Calculated properties

At the PBEsol+DMFT level, the W-Ir-Co compound W₂Ir₃Co₃ (P-6m2) shows a coefficient of the T-linear term in the electronic heat capacity of 28.024 mJ/(mol K²).
According to PBEsol+DMFT, the (1 0 0) surface of Hf-Fe compound Hf₄Fe (I4/m) (3.8-Å-thick slab) has a coefficient of the T-linear term in the electronic heat capacity of 86.05 mJ/(mol K²).